Compound  Symmetry  Method  Result
Sc₂Mo₃Ge₄  Pnma  r²SCAN  elongation of the Wulff polyhedron 1.02; flatness of the Wulff polyhedron 1.011; largest {hkl} Wulff area fraction 20 %; Wulff-averaged surface energy 1.75 J m⁻²; formation energy E_f of 5 nm NPs -0.347 eV per atom; sphericity of the Wulff shape 0.96
TaMnCo₄  F-43m  r²SCAN  elongation of the Wulff polyhedron 1; flatness of the Wulff polyhedron 1; Wulff-averaged surface energy 2.707 J m⁻²; formation energy E_f of 5 nm NPs 0.098 eV per atom; sphericity of the Wulff shape 0.99
NaTa₃N₅  Cmcm  r²SCAN  elongation of the Wulff polyhedron 1.05; flatness of the Wulff polyhedron 1.19; largest {hkl} Wulff area fraction 27 %; Wulff-averaged surface energy 1.193 J m⁻²; formation energy E_f of 5 nm NPs -1.056 eV per atom; sphericity of the Wulff shape 0.91